DFT results

According to r2SCAN, CuAlGaS₃Br (Cm) (+3% [001]/[010] shear strain) (remark: without LO-TO splitting) has a maximum zone-center phonon frequency (no LO-TO splitting) of 456 cm-1. According to PBEsol, ScAl2N3 (P-6m2) (-1.5% uniaxial strain along [1-100]) (remark: without LO-TO splitting) has a maximum zone-center phonon frequency (no LO-TO splitting) of 766 cm-1. According to PET-OMat-S (machine-learned potential), ordered SnS₀.₄Se₀.₄Te₀.₂ (R3m) (remark: without LO-TO splitting) has a maximum zone-center phonon frequency (no LO-TO splitting) of 210 cm-1. According to PBEsol, K₂PbSe₂O₈ (R3̄m) (-2.4% (112̄0) biaxial strain, out-of-plane dimension fixed) (remark: without LO-TO splitting) has a maximum zone-center phonon frequency (no LO-TO splitting) of 883 cm-1. At the SevenNet-0 (machine-learned potential) level, TaNbGe (Fmmm) (uniaxial [001] strain of -1%) (remark: without LO-TO splitting) shows a maximum zone-center phonon frequency (no LO-TO splitting) of 250 cm-1. At the PBEsol level, Mg₂Cu₃P (P6₃/mmc) (remark: without LO-TO splitting) shows a maximum zone-center phonon frequency (no LO-TO splitting) of 354 cm-1. According to r2SCAN, Cu3AsS4 (I-42m) (+1% uniaxial strain along [100]) (remark: without LO-TO splitting) has a maximum zone-center phonon frequency (no LO-TO splitting) of 329 cm-1. According to HSE06, Mg₄PdAl (I422) (remark: without LO-TO splitting) has a maximum zone-center phonon frequency (no LO-TO splitting) of 324 cm-1. According to PBEsol, NiAgCu2Al6 (P3m1) (remark: without LO-TO splitting) has a maximum zone-center phonon frequency (no LO-TO splitting) of 367 cm-1. According to HSE06, MgBeSn₂P₂As₂ (P1) (remark: without LO-TO splitting) has a maximum zone-center phonon frequency (no LO-TO splitting) of 532 cm-1. According to Stillinger-Weber (force field), Cd₃Hg₃S₂Se₄ (P3m1) (remark: without LO-TO splitting) has a maximum zone-center phonon frequency (no LO-TO splitting) of 359 cm-1. At the SevenNet-l3i5 (machine-learned potential) level, ordered PbS₀.₆Se₀.₂Te₀.₂ (R3m) (remark: without LO-TO splitting) shows a maximum zone-center phonon frequency (no LO-TO splitting) of 216 cm-1.